First-principles data

Compound, Symmetry, Theory, Electron DOS mass [m0], "m*_DOS,h [m0]", Average effective mass of holes [m0], Minimum interband spacing to the next-higher band over near-edge electron states [eV], m*_e along the lightest axis [m0], Maximum directional electron effective mass [m0]
TlBr2, Pnna, "a calculation of effective masses (r2SCAN on HSE06's structure, without spin-orbit coupling)", 1.04, 9.33, 8.19, 0.05, 0.75, 1.49